r2SCAN with the RPA's correction run on Ni2ZrSi (P63/mmc) finished: mean energy of a set of vacancies with the RPA's correction = 1.99 eV